First-principles data

With r²SCAN, we obtain for the V_Ta⁰ defect (next to 4 Nb and 4 Ta) in Nb3 Ta4 (R3̄m) (calculated in a cell of 28 atoms) a density of states within about 0.4 eV of the Fermi level of 1.192 states/eV per atom.

With r²SCAN, we obtain for Ca1 O6 Ru2 Sr1 (Pmc2₁) a magnetic moment of 0.40 μB/atom.